When amorphous Si81Zr19 oxide is calculated with r2SCAN+rVV10 (remark: a learned potential made the glass), the harmonic heat capacity (500 K) is 0.831 J/(g K) and the harmonic heat capacity (600 K) is 0.882 J/(g K).

When amorphous Fe<sub>54</sub>Co<sub>24</sub>B<sub>22</sub> is calculated with DFT-r2SCAN (remark: a learned potential made the glass), the harmonic heat capacity (100 K) is 0.230 J/(g K), the harmonic heat capacity (150 K) is 0.329 J/(g K), the harmonic heat capacity (200 K) is 0.390 J/(g K), the harmonic heat capacity (250 K) is 0.429 J/(g K), the harmonic heat capacity (300 K) is 0.455 J/(g K) and the harmonic heat capacity (400 K) is 0.485 J/(g K).

We ran r2SCAN+rVV10 on amorphous B51N35C14 at 2.341 g/cm³ (remark: a learned potential made the glass) and found that its harmonic heat capacity (100 K) is 0.161 J/(g K), its harmonic heat capacity (150 K) is 0.334 J/(g K), its harmonic heat capacity (200 K) is 0.523 J/(g K), its harmonic heat capacity (250 K) is 0.708 J/(g K), its harmonic heat capacity (300 K) is 0.880 J/(g K) and its harmonic heat capacity (400 K) is 1.17 J/(g K).

We ran r2SCAN+rVV10 on amorphous 80.2ZrO<sub>2</sub>-19.8Ta<sub>2</sub>O<sub>5</sub> (mol%) (remark: a learned potential made the glass) and found that its harmonic heat capacity (500 K) is 0.451 J/(g K) and its harmonic heat capacity (600 K) is 0.467 J/(g K).